First-principles data

compound  space group  case  method  remark  result
In substituting for Si at the C54-TiSi$_2$(111)/Si(001) interface  -  0.56×10¹⁴ per cm²  r²SCAN  a nearly equal site gives another shift; an idealized interface; this method failed its lab check  segregation energy (from the interior of Si) -1.24 eV; segregation energy (from the interior of C54-TiSi2) -1.62 eV; shift of the electron barrier (doped less clean) 0.06 eV
alpha-HfW$_2$O$_8$  -  substitutional F impurity at the O site (F$_{\mathrm{O}}$), site 4a at 0.48 0.48 0.48, in the growth that favours it most  r2SCAN with HSE06 band edges  further charges may be stable  formation energy with Fermi level in mid gap -0.23 eV
Ca3P4  Fdd2  -  r²SCAN  -  highest phonon frequency 427 cm-1; highest longitudinal phonon frequency at gamma 427 cm-1; mean phonon frequency 214 cm-1; Debye temperature of the mean phonon frequency 410 K; widest phonon gap 74 cm-1; zero point energy 39.7 meV/atom
Zr-Co-Rh-In compound ZrCoRhIn  F$\bar{4}$3m  -  r²SCAN  -  shear modulus 72.6 GPa; Young's modulus 189 GPa; Poisson ratio 0.30; density 9.33 g/cm³; hydrostatic bulk modulus 160 GPa; universal anisotropy index 0.31
Zr$_4$CS$_5$  C2/m  -  r²SCAN  -  mean Bader basin volume (Zr) 12.5 Å³; mean Bader basin volume (C) 16.4 Å³; mean Bader basin volume (S) 25.7 Å³
Rh-Sn compound RhSn$_2$  Cmce  +2% uniaxial strain along [100]  r²SCAN  doubtful: the average over energy may be far from the value at the Fermi level itself, and can even change the other way  density of states within about 0.4 eV of the Fermi level 0.350 states/eV per atom
MnPd12Bi3  P4/mmm  -  r²SCAN  -  formation energy -0.27 eV/atom
NbW$_3$S$_7$Te  P3m1  -  SCAN+rVV10  -  density of states within about 0.4 eV of the Fermi level 0.222 states/eV per atom